{"formula": "InTi4S8", "sg": "F-43m", "xc": "r2SCAN", "elastic tensor component C11 [GPa]": 96.9, "elastic tensor component C12 [GPa]": 50.9, "elastic tensor component C44 [GPa]": 40.3}